formula; space group; case; functional; remark; result
LaPrO2Br2; P4mm; -; r2SCAN+rVV10 shifted to the HSE06 gap; -; "no(589 nm) 2.11; refractive index at 589 nm for light polarized along c 2.07"
SrAg2; P6/mmm; -; r2SCAN; -; "real part of the relative permittivity at 633 nm -8.8; imaginary part of the relative permittivity at 633 nm 14"
CaSc2TiO6; R3; -; HSE12; -; calculated Eg (direct) 5.768 eV
La2Pd3SnGe4; P-4m2; -; r2SCAN; -; "interband imaginary permittivity ε″ at 0.5 eV 59; interband imaginary permittivity ε″ at 0.75 eV 31; interband imaginary permittivity ε″ at 1 eV 27; interband imaginary permittivity ε″ at 1.25 eV 26; interband imaginary permittivity ε″ at 1.5 eV 21; interband imaginary permittivity ε″ at 2 eV 23"
CaMgSn; Pnma; -; r2SCAN; -; magnetic moment 0.00 μ_B/atom
Heusler Co2FeSn; Fm-3m; -; PBEsol; -; "near-Fermi-level density of states (DOS, window half-width ≈ 0.2 eV) 1.325 states/eV per atom; mean magnitude of the group velocity on the Fermi surface 1.902 10⁵ m/s; DOS spin polarization near EF -72.89 %; shear modulus (VRH average) 54.08 GPa; Young's modulus E in the Hill approximation 147.4 GPa; stiffness matrix element C11 214.8 GPa"
Cu2IrMoRe2S8; I-42m; (001) facet; r2SCAN; may be polar; surface energy 0.88 J/m²
Na2AgUS4; P2/m; -; r2SCAN; -; maximum spin moment within an atomic sphere 1.19 Bohr magnetons
Sr2AlGeP; P2_1/m; Va_P center; DD-RSH-CAM; further charges may be stable; "(+1/0) charge transition level above the VBM 0.65 eV; donor ionization energy (+1/0) 0.02 eV"
C30H44P2PtS2; P-1; -; r2SCAN+rVV10; -; "principal EFG component Vzz at the P site -5.54 ×10²¹ V/m²; EFG asymmetry parameter η at the P site 0.09; principal EFG component Vzz at the S site -23.5 ×10²¹ V/m²; EFG asymmetry parameter η at the S site 0.76; S quadrupolar coupling magnitude 39.5 MHz; highest NQR transition frequency for S 21.6 MHz"
Sr8Bi5Cl; I-4; -; r2SCAN+rVV10; -; mean atomic volume 36.3 A^3/atom
Nb4W3Mo2; P-3m1; -; r2SCAN; -; "shear modulus G 94.4 GPa; Young's modulus E 251 GPa; lateral contraction ratio ν 0.33; crystal density 12.4 g/cm³; K 243 GPa; elastic anisotropy index Aᵁ 0.39"